Calculated properties

palladium zinc antimonide Pd6ZnSb (#123)
functional: r2SCAN meta-GGA
average volume of palladium atoms by Bader partitioning: 15.8 Å³
average volume of zinc atoms by Bader partitioning: 11.6 Å³
average volume of antimony atoms by Bader partitioning: 16.4 Å³

Ba8Pd3Cu intermetallic (#166), Pd-site Ni (Ni_Pd), site fraction 1/6
functional: HSE06 hybrid DFT
density of states within about 0.4 eV of the Fermi energy: 0.649 states/eV per atom

C16H18O2 (#14)
functional: r²SCAN+rVV10
E_form: -0.14 eV/atom

P2S7 (#14)
functional: r²SCAN+rVV10
CBM effective mass: 1.60 m₀

In0.25Ga0.75As0.625Sb0.375/GaAsSb (Sb content 37.5%) heterostructure on InP(001)
functional: HSE06 + SOC
conduction band offset (GaAs0.625Sb0.375 relative to In0.25Ga0.75As0.625Sb0.375): 0.100 eV
valence band offset (In0.25Ga0.75As0.625Sb0.375 relative to GaAs0.625Sb0.375): 0.041 eV
calculated band gap Eg of In0.25Ga0.75As0.625Sb0.375: 0.496 eV
calculated band gap Eg of GaAs0.625Sb0.375: 0.637 eV

calcium phosphide CaP4 (#14)
functional: r2SCAN meta-GGA
Fröhlich α (electrons): 0.796
binding energy of the electron polaron: 19 meV
electron polaron effective mass: 0.85 m₀
Fröhlich polaron coupling constant for holes: 0.690
stabilisation energy of the hole polaron: 17 meV
hole effective mass including the polaron correction: 0.67 m₀

Li2Hf2IrPtAlSn (#9)
functional: HSE06 hybrid DFT
calculated band gap: 1.77 eV

Nb2CoZn3 intermetallic (#194)
functional: r2SCAN meta-GGA
Co quadrupolar coupling magnitude: 31.1 MHz
highest zero-field quadrupole resonance frequency of the Co nuclei: 6.67 MHz
electric field gradient Vzz at Zn: 4.03 ×10²¹ V/m²
asymmetry parameter of the electric field gradient at Zn: 0.73
Zn quadrupolar coupling magnitude: 11.9 MHz
highest zero-field quadrupole resonance frequency of the Zn nuclei: 3.29 MHz

Ca2Pt2Ga (C2/c), (110) surface, ending in Ca over Pt
functional: r2SCAN meta-GGA
directionally averaged tensile surface stress: 0.9 N/m

ScTiAl4 (F-43m), on the lattice of ScHfAl4
functional: PBEsol+DMFT
calculated band gap: 0.00 eV

calcium copper plutonium sulfide CaCuPuS3 (#63)
functional: r2SCAN meta-GGA
effective electron mass in the c direction: 2.3 m₀
effective mass of electrons along the crystallographic a axis: 11 m₀

calcium ruthenium oxide CaRuO4 (#2), at T = 600 K
functional: r2SCAN meta-GGA
upper cut-off frequency enclosing 50% of the integrated spectral thermal conductivity κ(ω) for 100 nm grains: 75 cm-1
upper cut-off frequency enclosing 90% of the integrated spectral thermal conductivity κ(ω) for 100 nm grains: 298 cm-1